First-principles data

Q: What does HISS give for Zr4CuP [P4/mcc]?
A: The D(E) averaged from about 0.4 eV below to about 0.4 eV above E$_{F}$ is 0.655 states/eV per atom.

Task: estimate the r²SCAN result for the (11$\bar{2}$0) face of Y$_{2}$NO [R$\bar{3}$m] (film thickness 10.2 Å).
Answer: surface energy γ 1.94 J m⁻²

Q: What does r²SCAN+SOC give for LaInTeO$_{6}$ [P312]?
A: The valence-band spin-splitting energy is 25 meV and the spin-orbit-induced spin splitting in the conduction band is 0.00 meV.

Task: estimate the HSE06+SOC result for Hg0.4375Mg0.5625Te/Hg0.25Mg0.75Te on CdTe(001).
Answer: conduction band offset of Hg$_{0.25}$Mg$_{0.75}$Te with respect to Hg$_{0.4375}$Mg$_{0.5625}$Te 0.286 eV, valence band offset of Hg$_{0.4375}$Mg$_{0.5625}$Te with respect to Hg$_{0.25}$Mg$_{0.75}$Te 0.209 eV, calculated E$_{g}$(Hg$_{0.4375}$Mg$_{0.5625}$Te) 1.304 eV and calculated E$_{g}$(Hg$_{0.25}$Mg$_{0.75}$Te) 1.799 eV

Task: estimate the r²SCAN+rVV10 with HSE06 band edges result for a native Cd interstitial in CdZnTe$_{2}$ [P$\bar{4}$m2] (Δμ at the growth limit of lowest defect ΔH$_{f}$) (remark: further charges may be stable).
Answer: defect formation energy at the valence band maximum (q = +2) -0.07 eV, defect formation energy at the valence band maximum (q = +1) 1.05 eV and defect formation energy at the valence band maximum (q = 0) 2.38 eV

Task: estimate the PBEsol result for CdHgSSe [P3m1] (under biaxial strain of -1.6% in the (0001) plane).
Answer: average volume per atom 26.3 Å3/atom

Task: estimate the r²SCAN+rVV10 result for C$_{15}$H$_{11}$N$_{3}$O$_{4}$S [P2$_{1}$].
Answer: minimum H–N interatomic distance 1.02 angstrom, minimum C–H interatomic distance 1.08 angstrom, minimum O–N interatomic distance 1.23 angstrom, minimum C–N interatomic distance 1.32 angstrom, NN C–C separation 1.37 angstrom and minimum O–S interatomic distance 1.43 angstrom

Q: What does r²SCAN give for FeNiPd$_{4}$ [Cmmm]?
A: The product of resistivity and electron mean free path along the least favourable axis is 13.6 ×10⁻¹⁶ Ω m² and the spin polarization of the current is 49 %.

Q: What does r²SCAN+rVV10 give for K$_{2}$NpBr$_{6}$ [P$\bar{3}$1m]?
A: The band center ε_4p − E$_{VBM}$ of occupied Br states is -1.58 eV.

Q: What does r²SCAN give for VPt$_{9}$Al$_{2}$ [P4/mmm]?
A: The V 3d PDOS at E$_{F}$ (states/eV/V atom) is 0.80, the Pt 5d PDOS at E$_{F}$ (states/eV/Pt atom) is 0.67 and the Al 3p PDOS at E$_{F}$ (states/eV/Al atom) is 0.098.

Q: What does r²SCAN give for MnNbPdSe$_{4}$ [Cm] (remark: metallic, and in good metals electrons carry most of the heat)?
A: The B/G ratio is 1.72, the longitudinal sound velocity is 3.61 km s⁻¹, the shear sound velocity is 2.07 km s⁻¹, the average sound velocity is 2.30 km s⁻¹, the Debye temperature θ$_{D}$ is 248 K and the lower limit of lattice thermal conductivity is 0.57 W m⁻¹ K⁻¹.

Task: estimate the r²SCAN result for As substituting for S (next to 2 Mo and 1 V) in a sheet of MoVS4 (1 in 24).
Answer: D(E) averaged from about 0.4 eV below to about 0.4 eV above E$_{F}$ 0.512 states/eV per atom

Q: What does r²SCAN+rVV10 give for Y$_{2}$Sc$_{8}$AlGaN$_{12}$ [Cm] (remark: doubtful: it includes the strain energy of another functional's geometry)?
A: The ΔE$_{f}$ is -1.93 eV/atom.

Task: estimate the r²SCAN result for YRu$_{2}$Zn$_{3}$ [P6/mmm] (remark: metallic, and in good metals electrons carry most of the heat).
Answer: B/G ratio 2.88, longitudinal sound velocity 4.93 km s⁻¹, shear sound velocity 2.40 km s⁻¹, average sound velocity 2.70 km s⁻¹, Debye temperature θ$_{D}$ 316 K and lower limit of lattice thermal conductivity 0.84 W m⁻¹ K⁻¹

Task: estimate the HSE06 result for Ga$_{2}$AsSb [P3m1] (at a pressure of 8 GPa).
Answer: calculated direct band gap 0.375 eV
As measured, GaAs0.5Sb0.5 (alloy, F-43m) at ambient pressure has a band gap of 0.81 eV.

Task: estimate the r²SCAN result for LaZn$_{2}$Al$_{2}$ [P4/nmm].
Answer: reflectance at 450 nm 57 %, reflectance at 550 nm 58 %, reflectance at 633 nm 58 % and reflectance at 650 nm 58 %

Task: estimate the r²SCAN shifted to the HSE06 gap+SOC result for K$_{5}$IBr$_{4}$ [I4/mmm].
Answer: absorption threshold for vertical transitions at α = 1 μm⁻¹ 5.15 eV, calculated absorption onset energy minus bandgap 0.33 eV, absorption threshold for vertical transitions at α = 10 μm⁻¹ 6.16 eV, direct optical absorption coefficient α at λ = 589 nm 0.00 per μm and ideal solar cell efficiency η (thickness L = 0.5 μm, direct absorption) 0.0 %

Q: What does HSE06 give for UCm6O12 [R-3]?
A: The calculated E$_{g}$ (direct) is 2.66 eV.

Task: estimate the r²SCAN result for a statistically disordered mixed crystal of Cu$_{2}$Hg$_{0.25}$Co$_{0.75}$SnS$_{4}$ [I$\bar{4}$2m].
Answer: E$_{mix}$ 4.2 meV atom⁻¹, alloy interaction parameter 0.181 eV per shared site, net spin magnetization 0.00 μ_B/atom, crystal density 4.90 g/cc and excess volume relative to Vegard's law -0.1 %

Task: estimate the r²SCAN result for Ni$_{4}$Pd$_{15}$Pt [P4/mmm].
Answer: energy above the ground-state hull 38 meV atom⁻¹, cohesive energy (E$_{coh}$) 4.28 eV/atom, crystal density 11.76 g/cc and formation energy E$_{f}$ calculated with spin–orbit coupling (SOC) 0.010 eV/atom

Q: What does r²SCAN give for LaAuOS [Cmme]?
A: The La-projected mean phonon frequency is 129 cm⁻¹, the Au-projected mean phonon frequency is 81 cm⁻¹, the O-projected mean phonon frequency is 359 cm⁻¹ and the S-projected mean phonon frequency is 232 cm⁻¹.

Q: What does r²SCAN give for Li2CaO2 [P-3m1]?
A: The crystal density is 2.74 g/cc, the ΔE vs. competing phases is 24 meV atom⁻¹ and the cohesive energy (E$_{coh}$) is 4.63 eV/atom.

Task: estimate the r²SCAN result for Sc5SiSe4 [I4/m].
Answer: electron–phonon mass-enhancement parameter λ 0.34, relative contribution of the three lowest phonon branches to λ 12 %, superconducting T$_{c}$ 0.00 K, superconducting critical temperature T$_{c}$ (anisotropic calculation) 0.11 K, electronic specific heat coefficient γ including electron-phonon enhancement 16 mJ/(K² mol of formula units) and N_↑(E$_{F}$) + N_↓(E$_{F}$) 0.50 per eV per atom

Task: estimate the r²SCAN result for LiCd$_{2}$InS$_{4}$ [I$\bar{4}$2m].
Answer: lowest optical-branch frequency at the BZ center (negative for an imaginary mode) 65.25 cm⁻¹

Q: What does TM give for SrMo6PS7 [R-3] (far pair)?
A: The D(E) averaged from about 0.4 eV below to about 0.4 eV above E$_{F}$ is 0.498 states/eV per atom.

Q: What does r²SCAN+rVV10 with HSE06 band edges give for F replacing O in C$_{16}$H$_{6}$O$_{8}$Pb$_{2}$ [C2/m] (Wyckoff position 8j (0.2, 0.19, 0.79), chemical potentials set by the decomposition products)?
A: The defect formation energy at the valence band maximum (q = +1) is 0.16 eV, the defect formation energy at the valence band maximum (q = 0) is 2.45 eV and the defect formation energy at the valence band maximum (q = -1) is 4.83 eV.

Task: estimate the HSE06 result for LiSb$_{3}$O$_{4}$I$_{2}$ [Amm2].
Answer: calculated E$_{g}$ (direct) 2.74 eV, bandgap calculated with spin–orbit coupling (SOC) 1.90 eV and calculated direct band gap with SOC 2.31 eV

Task: estimate the r²SCAN result for CaFe$_{5}$As$_{3}$ [P2$_{1}$/m].
Answer: minimum Fe–As interatomic distance 2.40 angstrom and minimum Ca–As interatomic distance 2.90 angstrom

Q: What does r²SCAN give for K$_{2}$SnSeTe [P2$_{1}$/m]?
A: The average volume per atom is 39.4 Å3/atom.

Task: estimate the HSE06 result for B4C [P1].
Answer: largest magnitude of the magnetisation integrated over one C-centred atomic sphere 0.15 Bohr magnetons

Q: What does r²SCAN give for BaMnFeS$_{4}$ [C2/m]?
A: The elastic shear modulus is 18 GPa and the Young modulus is 46 GPa.

Task: estimate the PBEsol+DMFT at 600 K with a fixed double counting result for TlTiTe$_{2}$ [P$\bar{3}$m1] (double counting: fixed, kelvin: 600).
Answer: relative DMFT spectral weight of the magnetic ions at the poorer gap edge (taken as 0 for no gap or a gap set by a wide band) 0.00 %